At the MACE-MPA-0 (machine-learned potential) level, PtNiTe2 [R3m, #160] shows a unit cell volume (hexagonal axes) of 269.3 Å³ and a number of formula units Z of 3.

According to vdW-DF-cx, 4H-stannic sulfide has a cell volume of 136.6 Å³ and a number of atoms in the cell of 6.

At the DFT-r2SCAN level, ZrWO4 [Pc, #7] shows a unit cell volume (Z = 2) of 132.6 Å³ and a volume per atom of 11.05 Å³.

At the DFT-r2SCAN level, Ni5In [P6/mmm] shows a unit cell volume of 75.84 Å³ and a number of atoms in the cell of 6.

At the DFT-r2SCAN level, LiBC2 [C2/m, #12] shows a conventional cell volume (16 atoms) of 133.1 Å³ and a volume per atom of 8.320 Å³.

According to MS-B86bl, Ta3V3RhNi [R3] has a unit cell volume (hexagonal axes, 24 atoms) of 354.6 Å³ and a volume per atom of 14.78 Å³.

According to DFT-PBEsol, CaMgZn4As4 [P2/m, #10] has a unit cell volume of 195.5 Å³, a number of atoms in the cell of 10 and a volume per atom of 19.55 Å³.

According to DFT-r2SCAN, AgCuF3 [C2/c] has a unit cell volume (Z = 4) of 249.4 Å³.